Ru2 Y1 Zn3 (P6/mmm) by PET-OMat-S (machine-learned potential) => cell volume V 101.3 Å³, number of formula units Z 1
Be1 Te2 Zn1 (I-42d) by HSE06 hybrid DFT => cell volume V 407.0 Å³, number of atoms in the cell 16
Li5CuO4 (P-1) by r2SCAN+D3(BJ) => cell volume V (Z = 1) 85.49 Å³
Cr1 Sr2 Te6 Ti1 (P-3m1) by MACE-MPA-0 (machine-learned potential) => cell volume V (Z = 1) 311.0 Å³, volume per atom 31.10 Å³
V2Ru5Ir (Cm) by r2SCAN meta-GGA => cell volume V (16 atoms) 215.8 Å³
As1 Bi1 Sb6 Se12 (Pm) by PET-OMAD-S+D3(BJ) (machine-learned potential) => cell volume V (Z = 1) 492.4 Å³
TaNb5Mo6 (Immm) by DFT (PBEsol) => cell volume V (Z = 2) 391.0 Å³, volume per atom 16.29 Å³
Al1 O3 Y1 (R-3) by r2SCAN meta-GGA => cell volume V (hexagonal axes) 337.6 Å³, number of atoms in the cell 30
Re1 Te2 (P6$_3$/mmc) by r2SCAN+rVV10 => cell volume V (Z = 2) 158.5 Å³, volume per atom 26.41 Å³
Ca1 Cs2 F6 Mg1 (Fm-3m) by DFT (PBE) => cell volume V (40 atoms) 682.4 Å³
LaNiRhGaSb (P4/nmm) by r2SCAN meta-GGA => cell volume V (Z = 2) 196.9 Å³, volume per atom 19.69 Å³
langbeinite-type Tl$_2$Cd$_2$(SO$_4$)$_3$ by r2SCAN meta-GGA => cell volume V (76 atoms) 1127 Å³
Pt1 V4 (R-3m) by PET-OMat-S (machine-learned potential) => cell volume V (hexagonal axes) 205.9 Å³, number of formula units Z 3
MgGa2Se3Te (P1) by PET-OMat-S (machine-learned potential) => cell volume V (7 atoms) 197.1 Å³
N3 V1 Zr2 (P-3m1) by DFT (PBEsol) (remark: doubtful) => cell volume V 64.11 Å³, number of atoms in the cell 6, volume per atom 10.68 Å³
Ta4InTe4Se4 (F-43m) by PET-OMAD-S (machine-learned potential) => cell volume V 1330 Å³, number of atoms in the cell 52